Simulation summary

PET-OMat-S (machine-learned potential) predicts that TaRuCoMg (space group F4̄3m) has a conventional cell volume of 232.6 Å³ and a number of atoms in the cell of 16.

WC predicts that ZnSiO₃ (space group Amm2) has a conventional cell volume of 131.0 Å³ and a number of formula units Z of 2.

PBE0 gives Na5Al3F14 (space group P4/mnc) a conventional cell volume of 518.3 Å³ and a number of atoms in the cell of 44.

r2SCAN meta-GGA gives Mn₄Co₅ (space group I4/mmm) (remark: doubtful) a conventional cell volume (18 atoms) of 218.8 Å³.

PET-OMAD-S (machine-learned potential) predicts that Ca₃Se₂Te (space group P3̄m1) has a conventional cell volume (6 atoms) of 162.6 Å³.

r²SCAN+rVV10 gives Pb₅C₄Ge (space group P3m1) a conventional cell volume of 207.4 Å³ and a number of atoms in the cell of 10.

r²SCAN+rVV10 predicts that BaThO₃ (space group R3c) has a conventional cell volume (hexagonal axes) of 545.7 Å³ and a number of atoms in the cell of 30.

DFT (PBE) gives CdHgSeTe (space group P3m1) a conventional cell volume of 133.7 Å³ and a number of formula units Z of 1.

DFT (PBE) predicts that cubic LaTiO₃ (space group Pm3̄m) has a conventional cell volume (Z = 1) of 61.88 Å³.

r2SCAN meta-GGA predicts that RbEuAu₃ (space group Imm2) has a conventional cell volume of 268.9 Å³ and a number of atoms in the cell of 10.

r²SCAN+D4 predicts that chalcopyrite CdGeAs₂ (space group I4̄2d) has a conventional cell volume (16 atoms) of 399.5 Å³.

DFT-LDA gives HfTi₃ (space group P6̄m2) a conventional cell volume of 69.39 Å³, a number of atoms in the cell of 4 and a volume per atom of 17.35 Å³.

r²SCAN+rVV10 gives (ClO2)RuF6 (space group P2/c) a conventional cell volume of 272.0 Å³ and a number of atoms in the cell of 20.

revPBE gives V₂CrTa₃C₆ (space group P6̄) a conventional cell volume of 133.4 Å³, a number of formula units Z of 1 and a volume per atom of 11.11 Å³.

PET-MAD-S 1.6 (machine-learned potential) predicts that Ge₂Si (space group Imm2) has a conventional cell volume (Z = 4) of 262.5 Å³ and a volume per atom of 21.88 Å³.

MS1 gives Y₂C₃N₆ (space group C2/m) a conventional cell volume of 283.8 Å³ and a number of atoms in the cell of 22.